{"compound": "Cd2FN", "space_group": "R-3m", "method": "PBEsol", "unit cell volume (hexagonal axes) [Å³]": 169.4, "number of atoms in the cell": 12}
{"compound": "AgCuSe4SiZn", "space_group": "I-4", "method": "HSE06", "unit cell volume [Å³]": 368.0, "number of formula units Z": 2}
{"compound": "F17H8Li8Mg6Rb5", "space_group": "Amm2", "method": "r2SCAN+rVV10", "unit cell volume [Å³]": 985.6, "number of atoms in the cell": 88}
{"compound": "C2NVZr2", "space_group": "I4/mmm", "method": "PBEsol", "unit cell volume [Å³]": 136.9, "number of formula units Z": 2}
{"compound": "zincblende FeN", "method": "PET-OMat-S (machine-learned potential)", "unit cell volume (Z = 4) [Å³]": 75.44}
{"compound": "NbSbTe4", "space_group": "Imma", "method": "r²SCAN", "unit cell volume [Å³]": 793.3, "number of atoms in the cell": 24}
{"compound": "Mo2TaV", "space_group": "C2/m", "method": "SevenNet-0 (machine-learned potential)", "unit cell volume (8 atoms) [Å³]": 128.1}
{"compound": "ZrVO3", "space_group": "R3c", "method": "r2SCAN+U", "unit cell volume (hexagonal axes) [Å³]": 354.3, "number of formula units Z": 6}
{"compound": "Co4GaHf3", "space_group": "Im-3m", "method": "PBEsol", "unit cell volume [Å³]": 227.0, "number of formula units Z": 2, "volume per atom [Å³]": 14.19}
{"compound": "Bi2PSc3", "space_group": "P-3m1", "method": "r²SCAN", "unit cell volume [Å³]": 144.1, "number of formula units Z": 1, "volume per atom [Å³]": 24.01}
{"compound": "cubic CaGeO3 perovskite", "space_group": "Pm-3m", "method": "AFQMC", "unit cell volume [Å³]": 52.07, "number of atoms in the cell": 5}
{"compound": "Co3Fe3NiPt", "space_group": "C2/m", "method": "N12", "unit cell volume [Å³]": 183.3, "number of atoms in the cell": 16}
{"compound": "GeHfO10W2", "space_group": "Pmm2", "method": "SevenNet-l3i5 (machine-learned potential)", "unit cell volume [Å³]": 183.4, "number of formula units Z": 1, "volume per atom [Å³]": 13.10}
{"compound": "CsCl-type BrK", "method": "r²SCAN", "unit cell volume (2 atoms) [Å³]": 62.79}
{"compound": "WRuNi2", "space_group": "P4/mmm", "method": "HSE06", "unit cell volume [Å³]": 49.41, "number of formula units Z": 1}
{"compound": "G-phase Mg6Ni16Si7", "method": "r2SCAN+rVV10", "unit cell volume [Å³]": 1397, "number of formula units Z": 4}
{"compound": "half-Heusler TiPtGe", "space_group": "F-43m", "method": "SevenNet-l3i5 (machine-learned potential)", "unit cell volume [Å³]": 214.8, "number of atoms in the cell": 12, "volume per atom [Å³]": 17.90}
{"compound": "CaHf2S4", "space_group": "P2/m", "method": "r2SCAN+rVV10", "unit cell volume (Z = 1) [Å³]": 148.0}
{"compound": "Cl2I2K6S", "space_group": "C2/m", "method": "r2SCAN+rVV10", "unit cell volume [Å³]": 876.9, "number of formula units Z": 2}
{"compound": "InLi2Pd", "space_group": "F-43m", "method": "SevenNet-l3i5 (machine-learned potential)", "unit cell volume (16 atoms) [Å³]": 264.5}
{"compound": "Sr2HfTaO6", "space_group": "C2/m", "method": "PBEsol", "unit cell volume (20 atoms) [Å³]": 264.3, "volume per atom [Å³]": 13.21}
{"compound": "D019 Co3W", "space_group": "P6_3/mmc", "method": "r²SCAN", "unit cell volume [Å³]": 90.84, "number of formula units Z": 2}
{"compound": "LiN2OYZr", "space_group": "Imm2", "method": "r2SCAN+rVV10", "unit cell volume (12 atoms) [Å³]": 150.8}
{"compound": "CdO3Zr", "space_group": "R3c", "method": "MACE-MPA-0 (machine-learned potential)", "unit cell volume (hexagonal axes) [Å³]": 405.6, "number of formula units Z": 6}
{"compound": "RuAl3", "space_group": "P63/mmc", "method": "PBEsol", "unit cell volume [Å³]": 121.5, "number of formula units Z": 2}
{"compound": "HInS", "space_group": "P-6m2", "method": "WC", "unit cell volume [Å³]": 42.75, "number of atoms in the cell": 3, "volume per atom [Å³]": 14.25}
{"compound": "CoPdPt2", "space_group": "P4/mmm", "method": "EAM (force field)", "unit cell volume (Z = 1) [Å³]": 55.23, "volume per atom [Å³]": 13.81}
{"compound": "CuHfSn", "space_group": "P6_3/mmc", "method": "r²SCAN", "unit cell volume (Z = 2) [Å³]": 108.8}
{"compound": "Mo3ReS6Se2", "space_group": "P3m1", "method": "PBE+D3(BJ)", "unit cell volume (12 atoms) [Å³]": 212.1}
{"compound": "LaPPt", "space_group": "P-6m2", "method": "r2SCAN-L", "unit cell volume (3 atoms) [Å³]": 63.88}
{"compound": "Co2Ir2NbTi", "space_group": "Amm2", "method": "SevenNet-0 (machine-learned potential)", "unit cell volume [Å³]": 165.8, "number of formula units Z": 2}
{"compound": "Te3YZr2", "space_group": "Pmm2", "method": "r2SCAN+rVV10", "unit cell volume (12 atoms) [Å³]": 307.7}